DFT results

Formula  Space group  Theory  Result
Ti$_{8}$Ta  No. 139  PBEsol  near-Fermi-level density of states (DOS, window half-width ≈ 0.2 eV) 1.585 states/eV per atom; modulus of rigidity (Hill average) 30.35 GPa; E$_{Hill}$ 84.18 GPa; elastic stiffness constant C$_{11}$ 187.1 GPa; elastic stiffness constant C$_{12}$ 66.98 GPa; elastic stiffness constant C$_{13}$ 117.2 GPa
Sc$_{3}$N$_{2}$  No. 166  LDA (VWN)  near-Fermi-level density of states (DOS, window half-width ≈ 0.2 eV) 0.618 states/eV per atom